Simulation summary

Within DFT (r2SCAN), CsKRb2Br4F4 (Amm2) is found to have an energy of formation of -2.01 eV per atom.

KIrSe2 (R3m) was studied in DFT (r2SCAN), where its hole mass (harmonic mean over directions) equals 0.970 m_e.

Within DFT (r2SCAN), AgBiIn4S8 (R3m) is found to have a volume of 24.0 Å³ per atom.

Within DFT (r2SCAN), Li6H5F (C2/m) is found to have an energy above hull of 11 meV/atom, a cohesive energy of 2.74 eV/atom and a density of 1.13 g/cm³.

SrAcAl3O7 (Cmm2) was studied in DFT (r2SCAN), where its energy above hull equals 0.0 meV/atom, its cohesive energy equals 6.44 eV/atom, its density equals 5.02 g/cm³ and its formation energy with spin-orbit coupling equals -3.445 eV/atom.

MoWB (P4/nbm) (2 + 2 superlattice) was studied in WC (remark: doubtful: it includes the strain energy of another functional's geometry), where its energy of formation equals -0.33 eV per atom.

Within r²SCAN+rVV10, an orthorhombic Pd3S (001)/monoclinic MgGeO3 (110) stack is found to have a shortest distance across of 2.20 Å and an interface dipole of 0.28 eV.

Within r²SCAN+rVV10, BaGa2Se4 (I422) is found to have an electrons per atom (filled shells, Ba 5p) of 6.0, a band centre from the valence band top (filled shells, Ba 5p) of -12.20 eV, an electrons per atom (filled shells, Ga 4s) of 1.0, a band centre from the valence band top (filled shells, Ga 4s) of -6.51 eV, an electrons per atom (filled shells, Ga 4p) of 1.7 and an electrons per atom (filled shells, Se 4p) of 4.7.

BaRhIrAs2 (I-4m2) was studied in DFT (r2SCAN), where its field gradient Vzz (As) equals -5.25 ×10²¹ V/m², its field gradient's asymmetry (As) equals 0.18, its quadrupole coupling size (As) equals 39.5 MHz and its highest NQR line (As) equals 19.8 MHz.

Ti5CrSb2 (I4/mcm) was studied in DFT (r2SCAN), where its computed band gap equals 0.00 eV.

La4AgTe3 (111) (P2/c) was studied in r²SCAN+rVV10, where its work function equals 2.88 eV.

EuNpO4 (C2/c) was studied in r²SCAN+U, where its magnetisation equals 1.16 T.